With GW (G₀W₀@r2SCAN), we obtain for AuIrF6 (gold iridium fluoride) (space group P-1, no. 2) a magnitude of the valence-band-edge exchange splitting of 0.18 eV, a spectral weight of the quasiparticle peak at the VBM of 0.60 and a quasiparticle residue at the bottom of the conduction band of 0.60.